According to r2SCAN+rVV10, Cu2BrCl (P-4m2, no. 115) has a total spin moment per formula unit of 0.00 μB.
At the hybrid DFT (HSE06) level, hexagonal CsVCl3 (P63/mmc) (remark: other calculations of this phase find no net moment) shows a total magnetic moment of 3.0 μB/formula unit.
According to PBE+U, Eu5Au2In4 (Pbam) (remark: another spin order may be lower) has a total magnetic moment per formula unit of 36.01 μB.
According to DFT (r2SCAN), GaZr3N5 (Cm) (remark: the magnetic order is undecided) has a net magnetic moment of 0.03 μB per formula unit.
At the DFT-PBE level, Ba4Hf3O10 (I4/mmm, no. 139) shows a total spin moment of 0.00 μB per formula unit.
According to DFT (r2SCAN), Ba3FeWN5 (P-1) has a magnetic moment of 0.00 μB per formula unit.
At the DFT (r2SCAN) level, Li3Cu (P63/mmc, no. 194) shows a magnetic moment per formula unit of 0.00 μB.
At the DFT-PBE level, full-Heusler FeCo2Si shows a net magnetic moment of 5.48 μB per formula unit.